First-principles data

r²SCAN predicts that Sc2BC2 [#139] has a resistivity at 300 K (a) of 30 μΩ cm and a resistivity at 300 K (c) of 12 μΩ cm.
r²SCAN gives WRu3 [P-6m2] a resistivity at 300 K (a) of 17 μΩ cm and a resistivity at 300 K (c) of 23 μΩ cm.
r²SCAN gives Ti3N [#167] a resistivity at 300 K (a) of 110 μΩ cm and a resistivity at 300 K (c) of 54 μΩ cm.
GGA-PBEsol predicts that Hf5Te4 [I4/m] has a resistivity at 300 K (a) of 72 μΩ cm and a resistivity at 300 K (c) of 49 μΩ cm.